MoPd2 (space group Cmcm) / PBEsol+DMFT / coefficient of the T-linear term in the electronic heat capacity: 4.572 mJ/(mol K²)